crystal & symmetry & method & result \\
\hline
ordered Zn$_{0.5}$Hg$_{0.5}$GeO$_3$ & R3, no. 146 & SevenNet-l3i5+D3(BJ) (machine-learned potential) & conventional cell volume (hexagonal axes, 30 atoms) 313.3 Å³ \\
ordered Cd$_{0.125}$Mg$_{0.375}$Zn$_{0.5}$Se & P3m1, no. 156 & DFT-PBEsol & unit-cell volume (16 atoms) 390.8 Å³; volume per atom 24.42 Å³ \\
Li$_2$AgP & Cmcm, no. 63 & MACE-MPA-0 (machine-learned potential) & unit-cell volume (Z = 4) 269.7 Å³; volume per atom 16.86 Å³ \\
U$_3$Si & I4/mcm, no. 140 & HSEsol & unit cell volume (16 atoms) 301.1 Å³; volume per atom 18.82 Å³ \\